DFT results

Within HSE, Pd2Pt (#63) is found to have a unit cell volume of 179.0 Å³ and a number of atoms in the cell of 12. Within r2SCAN+rVV10, Lu5Li4Po6Te4 (#164) is found to have a cell volume V of 559.9 Å³ and a number of atoms in the cell of 19. Hf2SnS4Se2 (P3m1) was studied in SevenNet-l3i5+D3(BJ) (machine-learned potential), where its unit cell volume (9 atoms) equals 206.4 Å³. AlInPAs (#25) was studied in LDA, where its unit cell volume equals 93.44 Å³ and its number of atoms in the cell equals 4. Within r²SCAN, Au3In4 (C2/m) is found to have a cell volume of 321.0 Å³ and a number of atoms in the cell of 14. AuKF4 (#140) was studied in GGA-PBE, where its unit cell volume (Z = 4) equals 446.5 Å³ and its volume per atom equals 18.60 Å³. Within r²SCAN, WAs2 (#12) is found to have a unit cell volume of 204.1 Å³ and a number of atoms in the cell of 12. Ga3In3AsP2Sb3 (#6) was studied in GGA-PBEsol, where its volume of the unit cell (12 atoms) equals 328.5 Å³. Within r²SCAN, AlFe3Mn4 (#47) is found to have a unit cell volume (8 atoms) of 103.0 Å³. Within GFN1-xTB (tight binding), Bi4Pb7Se13 (#12) is found to have a unit cell volume (Z = 2) of 1252 Å³. Cu3Pb (R-3m) was studied in EAM (force field), where its cell volume (hexagonal axes) equals 545.5 Å³ and its number of atoms in the cell equals 36. Within r2SCAN+rVV10, Sn2LiTe3 (#164) is found to have a unit-cell volume of 172.1 Å³, a number of atoms in the cell of 6 and a volume per atom of 28.68 Å³.